{"formula": "Ta3NbO6", "sg": "P-1", "case": "-2.4% uniaxial strain along [100]", "xc": "PBEsol+DMFT", "highest long-lived on-site d-electron moment in the paramagnetic (PM) phase [μ_B]": 0.034, "largest instantaneous d-shell magnetic moment [μ_B]": 1.554}
{"formula": "nalipoite (Li2NaPO4)", "xc": "HSE06", "calculated band-gap energy [eV]": 7.25}
{"formula": "CuSI", "sg": "C2/m, no. 12", "xc": "r²SCAN+rVV10", "E_f [eV per atom]": -0.13}
{"formula": "Ga3Ni5", "sg": "Cmmm, no. 65", "xc": "r2SCAN", "ε1 at 633 nm": -9.3, "dielectric loss factor ε″ at 633 nm wavelength": 17}
{"formula": "PtMo3S4Te4", "sg": "R3m, no. 160", "xc": "PBEsol", "V/N [Å^3/atom]": 21.7}
{"formula": "In2S2Se", "sg": "I41md, no. 109", "case": "substitutional P impurity at the S site (P_S), 1 out of 16", "xc": "PBEsol", "total spin moment per cell [μ_B]": 1, "maximum local spin moment [μ_B]": 0.379}
{"formula": "Li2MgSnBr6", "sg": "R3", "xc": "r²SCAN+rVV10", "convex hull distance ΔE_hull [meV atom⁻¹]": 45, "E_coh per atom [eV per atom]": 3.15, "volumetric mass density [g cm⁻³]": 4.04, "spin-orbit-corrected formation energy per atom [eV per atom]": -1.407}
{"formula": "Zn3CdTe4", "sg": "P-4m2, no. 115", "xc": "HSE06", "calculated band-gap energy [eV]": 1.99}
{"formula": "type-II clathrate elemental silicon", "sg": "Fd-3m, no. 227", "xc": "r2SCAN", "net magnetization [μB/atom]": 0.00}
{"formula": "ZnPd9Ti2", "sg": "P4/mmm, no. 123", "xc": "r2SCAN", "bare intraband plasma frequency ħω_p [eV]": 3.43, "unscreened plasma energy (minimum over polarisation directions) [eV]": 2.61, "ħω of the lowest plasmon [eV]": 8.91, "plasmonic figure of merit −ε′/ε″ at 633 nm": 0.07, "solar absorptivity of the opaque material [%]": 38, "T_lum (film thickness 10 nm) [%]": 13}
{"formula": "a-Hf16.67Si16.67O66.67", "case": "C in an interstitial position (C_i), average over sites", "xc": "HSE06", "remark": "this method failed its lab check; a learned potential made the glass", "E(0/-) - E_VBM [eV]": 3.88, "E_CBM - E(0/-) [eV]": 2.06, "E(-/2-) - E_VBM [eV]": 3.98, "E_CBM - E(-/2-) [eV]": 1.96, "E(2-/3-) - E_VBM [eV]": 4.97, "E_CBM - E(2-/3-) [eV]": 0.96}
{"formula": "YLaS2(11-20)", "sg": "R-3m, no. 166", "case": "3.9 Å thick", "xc": "r2SCAN", "mean NN distance [angstrom]": 2.650, "distance between the top and bottom atomic planes of the slab [angstrom]": 2.212, "min. internuclear distance [angstrom]": 2.599}
{"formula": "TaLaN3", "sg": "C2/m, no. 12", "xc": "r2SCAN", "cohesive energy per atom with spin-orbit coupling (SOC) [eV per atom]": 6.49}
{"formula": "AlN(0001)A with a Ta2AlC(0001) overlayer", "xc": "r²SCAN+rVV10", "shortest film–substrate distance [angstrom]": 2.07, "interface dipole potential [eV]": 0.0916}
{"formula": "CoCu2YRa2O7", "sg": "Pmmm, no. 47", "xc": "HSE06", "largest unsigned sphere-projected magnetic moment among cobalt sites [μ_B]": 1.69, "largest unsigned sphere-projected magnetic moment among copper sites [μ_B]": 0.67}
{"formula": "GaTe0.114S0.886", "sg": "P63/mmc", "case": "random alloy", "xc": "r²SCAN+rVV10", "remark": "The cell didn't keep the structure that is given, since the atoms of one kind of site moved 0.13 Å together, so its values are those of a distorted form", "E_f [eV per atom]": -0.72}
{"formula": "ThTi2O6 (thorium titanate)", "sg": "C2/c, no. 15", "case": "p-type carriers", "xc": "r²SCAN + SOC", "maximum S²σ/τ at room temperature [×10¹⁰ W/(m K² s)]": 17, "maximum S²σ/τ at 600 K [×10¹⁰ W/(m K² s)]": 24, "maximum S²σ/τ at 900 K [×10¹⁰ W/(m K² s)]": 25}
{"formula": "LaY(BH4)6", "sg": "Fm-3", "xc": "HSE06", "calculated smallest valence-to-conduction band separation at the same k-point [eV]": 5.99, "calculated fundamental gap including spin–orbit effects [eV]": 5.96}
{"formula": "Ni3P(110) contact on BaZrO3(100)", "xc": "r²SCAN+rVV10 with HSE06 band edges", "remark": "this method failed a lab check: a barrier's change between two metals on one substrate", "Schottky barrier height for electrons [eV]": 1.46, "Schottky barrier height for holes [eV]": 3.22}
{"formula": "PaInLiBr6", "sg": "P-31c, no. 163", "xc": "r²SCAN+rVV10", "mn* parallel to the (001) plane [m_e]": 21, "conduction-band effective mass along c [m_e]": 42}
{"formula": "Ag2W2NbTa3", "sg": "Pmm2, no. 25", "xc": "r²SCAN+rVV10", "average DOS within approximately ±0.2 eV of the Fermi level [states/eV per atom]": 0.821}
{"formula": "PoO(SeO3)", "sg": "Ima2", "xc": "r2SCAN", "hole eff. mass (a direction) [m_e]": 1.0, "hole mass parallel to the c-axis [m_e]": 2.0, "b-axis hole effective mass [m_e]": 9.4}
{"formula": "K3Sb2", "sg": "C2/c, no. 15", "xc": "r²SCAN+rVV10", "reflectance at a wavelength of 450 nm [%]": 24, "reflectance at a wavelength of 550 nm [%]": 17, "reflectance at a wavelength of 633 nm [%]": 15, "reflectance at a wavelength of 650 nm [%]": 15}
{"formula": "AlMgAgCl6", "sg": "P-31c, no. 163", "xc": "r2SCAN", "convex hull distance ΔE_hull [meV atom⁻¹]": 29, "E_coh per atom [eV per atom]": 3.42, "volumetric mass density [g cm⁻³]": 3.09}
{"formula": "CoMgSiO4", "sg": "Pnma, no. 62", "xc": "r²SCAN+U", "elastic tensor component C11 [GPa]": 196, "elastic tensor component C12 [GPa]": 93.5, "elastic tensor component C13 [GPa]": 83.8, "elastic tensor component C22 [GPa]": 249, "elastic tensor component C23 [GPa]": 86.6, "elastic tensor component C33 [GPa]": 317}
{"formula": "BaAg2Al3", "sg": "C2/m", "xc": "r2SCAN", "DOS(EF) [per eV per atom]": 0.34}
{"formula": "SnV3", "sg": "Pm-3n, no. 223", "xc": "r2SCAN", "B0 [GPa]": 117}
{"formula": "Na2Mg2IO6", "sg": "C2/m", "xc": "HSE06", "calculated smallest valence-to-conduction band separation at the same k-point [eV]": 3.78}
{"formula": "α-quartz silicon(IV) oxide", "case": "B–P defect pair (B_Si–P_Si)", "xc": "HSE06", "remark": "shallow levels aren't counted", "q_max (most positive stable charge) [e]": 1}
{"formula": "MnK2Cl2F4", "sg": "I4/mmm, no. 139", "xc": "r²SCAN+U shifted to the HSE06 gap", "n∞": 1.64, "high-frequency dielectric constant": 2.69, "refractive index n (λ = 589 nm)": 1.70, "birefringence in the long-wavelength limit": 0.272, "birefringence (λ = 589 nm)": 0.381, "Abbe number": 12}
{"formula": "In4Sr5", "sg": "C2/m, no. 12", "xc": "r2SCAN", "DOS(EF) [per eV per atom]": 0.72}
{"formula": "SnGe5N8", "sg": "F-43m, no. 216", "case": "(001) biaxial strain, ε = -1.6%", "xc": "r2SCAN", "lowest Γ-point phonon frequency excluding acoustic modes (imaginary reported as negative) [1/cm]": 150.4, "directionally averaged lattice thermal conductivity κL at room temperature [W m-1 K-1]": 34.27, "κph(300 K) perpendicular to the c axis [W m-1 K-1]": 33.94, "phonon thermal conductivity along the c-axis at room temperature [W m-1 K-1]": 34.92, "mean κ_lat of the monoisotopic crystal at room temperature [W m-1 K-1]": 36.11}